Calculated properties

Task: estimate the LDA (VWN) result for YBiS2Se (P2/m, no. 10).
Answer: computed E_gap 1.15 eV

Task: estimate the r2SCAN meta-GGA result for Li2LaAtO6 (R-3).
Answer: computed E_gap 1.96 eV

Task: estimate the r2SCAN+rVV10 result for MnCoPtAu6 (Cm).
Answer: computed E_gap 0.00 eV

Q: What does HSE06 hybrid DFT give for Ba3Gd4O9 (R3, no. 146)?
A: The computed E_gap is 4.58 eV.

As measured, ZrGe2 (Cmcm) has a band gap of 0 eV (oC12 (ZrSi2), a metal, no gap).
Q: What does DFT-LDA give for ZrGe2 (Cmcm)?
A: The computed E_gap is 0.00 eV.

Q: What does DFT-LDA give for Ba3ZrSnPbO9 (P3m1)?
A: The computed E_gap is 1.77 eV.

Task: estimate the HLE17 result for Al2PSb (Pmc21, no. 26).
Answer: computed E_gap 1.57 eV

Q: What does r2SCAN meta-GGA give for the (110) surface plane of ScCrO4 (I41/amd, no. 141) (4.8 Å film) (remark: doubtful)?
A: The computed E_gap is 0.53 eV.

Task: estimate the HSE06 hybrid DFT result for GaPS2TeSe (P1, no. 1).
Answer: computed E_gap 2.10 eV

Q: What does r2SCAN meta-GGA give for MgIrCuAl (F-43m, no. 216)?
A: The computed E_gap is 0.00 eV.

When KIO3 (P1) is measured, the optical gap is 4.02 eV (single crystal, 298 K, optical absorption edge).
Q: What does HSE06 hybrid DFT give for potassium iodate (R3c, no. 161)?
A: The computed E_gap is 4.08 eV.

Task: estimate the GW (G0W0 from r2SCAN) result for Cs2NiTeO6 (P-3m1, no. 164) (at 12 GPa).
Answer: computed E_gap 3.91 eV